Q: What does HSE06 give for Cl6 Cs2 Na1 Rh1 (space group Fm-3m)?
A: The computed band gap is 3.04 eV.